r2SCAN meta-GGA gives the (10-11) surface of CaMg2Ni9 (R-3m) (ending in half a plane of Ca over Ni) an outward displacement of the outermost Ca atoms relative to the slab centre of 0.04 Å.
r2SCAN meta-GGA predicts that the (111) surface of B2 PdCu (Pm-3m) (ending in half a plane of Pd over Cu) has an outward displacement of the outermost Pd atoms relative to the slab centre of -0.19 Å.
r2SCAN meta-GGA gives the (01-12) surface of Zr2NiAl3 (R-3m) (ending in half a plane of Al over Zr) an outward displacement of the outermost Al atoms relative to the slab centre of -0.12 Å.
r²SCAN+U gives the (01-12) surface of MnSnF6 (R-3) (ending in F over 2 F) an outward displacement of the outermost F atoms relative to the slab centre of 0.02 Å.
r2SCAN meta-GGA predicts that the (001) surface of Mg3Pd4Ga (I4/mmm) (ending in half a plane of MgGa over 2 Pd) has an outward displacement of the outermost Mg atoms relative to the slab centre of -0.17 Å and an outward displacement of the outermost Ga atoms relative to the slab centre of -0.43 Å.
r2SCAN meta-GGA predicts that the (110) surface of C15 NbCr2 (Fd-3m) (ending in half a plane of Cr over NbCr) has an outward displacement of the outermost Cr atoms relative to the slab centre of -0.27 Å.
r2SCAN meta-GGA predicts that the (11-20) surface of CaTa4O11 (P6322) (ending in 2 O over half a plane of O, 2 Ta, 2 O, Ta and 2 O) has an outward displacement of the outermost O atoms relative to the slab centre of -0.06 Å.
r2SCAN meta-GGA gives the (001) surface of ThRh4B4 (P42/nmc) (ending in half a plane of Th over Rh2B2) an outward displacement of the outermost Th atoms relative to the slab centre of -0.29 Å.
r²SCAN+rVV10 gives the (110) chalcopyrite ZnGeSb2 surface (top layer ZnGeSb2, then ZnGeSb2) an outward displacement of the outermost Zn atoms relative to the slab centre of -0.49 Å and an outward displacement of the outermost Ge atoms relative to the slab centre of -0.51 Å.
r2SCAN meta-GGA gives the (101) surface of Zr3Al2 (P42/mnm) (ending in Al over Zr) an outward displacement of the outermost Al atoms relative to the slab centre of 0.04 Å.
r2SCAN meta-GGA gives the (10-10) YAl3C3 surface (P63/mmc, no. 194) (top layer Al2C (out of Al3C3), then AlC2 (out of Al3C3) and 2 Y) an outward displacement of the outermost Al atoms relative to the slab centre of -0.31 Å and an outward displacement of the outermost C atoms relative to the slab centre of -0.14 Å.
r²SCAN+U predicts that the (010) MnWO4 surface (P2/c, no. 13) (top layer 2 O, then Mn) has an outward displacement of the outermost O atoms relative to the slab centre of 0.01 Å.
r2SCAN meta-GGA gives the (111) surface of BiAlS2 (C2/c) (ending in 2 S over Bi) an outward displacement of the outermost S atoms relative to the slab centre of 0.04 Å.
r2SCAN meta-GGA gives the (10-1) MgSc5N6 surface (C2/m, no. 12) (top layer MgSc5N6, then MgSc5N6) an outward displacement of the outermost N atoms relative to the slab centre of -0.02 Å, an outward displacement of the outermost Sc atoms relative to the slab centre of -0.05 Å and an outward displacement of the outermost Mg atoms relative to the slab centre of -0.10 Å.
r2SCAN meta-GGA predicts that the (110) surface of ErP (Fm-3m) (ending in half a plane of ErP over ErP) has an outward displacement of the outermost Er atoms relative to the slab centre of -0.24 Å and an outward displacement of the outermost P atoms relative to the slab centre of -0.03 Å.
r2SCAN meta-GGA gives the (201) surface of BaSr3O4 (Cmmm) (ending in BaSr3O4 over BaSr3O4) an outward displacement of the outermost Ba atoms relative to the slab centre of 0.17 Å and an outward displacement of the outermost Sr atoms relative to the slab centre of -0.10 Å.
r2SCAN meta-GGA predicts that the (116) surface of TiAl2 (I41/amd) (ending in TiAl2 over TiAl2) has an outward displacement of the outermost Ti atoms relative to the slab centre of -0.12 Å and an outward displacement of the outermost Al atoms relative to the slab centre of 0.14 Å.
r²SCAN+rVV10 gives the (210) simple cubic Po surface (top layer a half-occupied layer of Po, then Po) an outward displacement of the outermost Po atoms relative to the slab centre of -0.21 Å.
r2SCAN meta-GGA predicts that the (100) CsN3O4 surface (Pca21, no. 29) (top layer O, then Cs and N) has an outward displacement of the outermost O atoms relative to the slab centre of -0.14 Å.
r2SCAN meta-GGA gives the (010) AgCuGeSe3 surface (Cc, no. 9) (top layer a half-occupied layer of Ag2Se2, then CuGe) an outward displacement of the outermost Se atoms relative to the slab centre of 0.23 Å and an outward displacement of the outermost Ag atoms relative to the slab centre of -0.67 Å.
r2SCAN meta-GGA predicts that the (10-10) SrBiTaO6 surface (P-31c, no. 163) (top layer Bi (out of BiTa), then a half-occupied layer of O, a half-occupied layer of O, Ta (out of BiTa) and Sr2O4) has an outward displacement of the outermost Bi atoms relative to the slab centre of 0.01 Å.
r2SCAN meta-GGA gives the (111) surface of Ba2BiInO6 (Fm-3m) (ending in half a plane of Bi over BaO3) an outward displacement of the outermost Bi atoms relative to the slab centre of -0.01 Å.
r2SCAN meta-GGA gives the (001) PrSn2 surface (Cmmm, no. 65) (top layer a half-occupied layer of Pr2Sn, then 3 Sn) an outward displacement of the outermost Pr atoms relative to the slab centre of -0.23 Å and an outward displacement of the outermost Sn atoms relative to the slab centre of -0.01 Å.
r2SCAN meta-GGA gives the (001) Ba3Sn5 surface (Cmcm, no. 63) (top layer a half-occupied layer of Ba, then Sn) an outward displacement of the outermost Ba atoms relative to the slab centre of -0.29 Å.